hybrid DFT (HSE06) gives Br3Na in #2 a volume of the unit cell of 287.8 Å³ and a number of formula units Z of 2. PBE+D3(BJ) gives AgI4Sb in #156 a unit cell volume of 200.9 Å³ and a number of formula units Z of 1. r2SCAN+U predicts that MgMnO3 in #62 has a volume of the conventional unit cell (Z = 4) of 182.0 Å³. DFT-PBEsol gives Ca5Mg in #123 a volume of the conventional unit cell (Z = 1) of 224.2 Å³. DFT-PBE gives Li8O6Sn in #148 a conventional cell volume (hexagonal axes) of 405.0 Å³ and a number of atoms in the cell of 45. rigid-ion Morse (force field) predicts that GeO6Ti2 in #21 has a unit cell volume of 332.5 Å³ and a number of atoms in the cell of 18. DFT (r2SCAN) gives BaFeO6Sc2 in #148 a volume of the unit cell (hexagonal axes, 30 atoms) of 397.6 Å³. MACE-MPA-0 (machine-learned potential) gives HgPb2Se4Sn in #10 a cell volume V of 222.7 Å³ and a number of formula units Z of 1.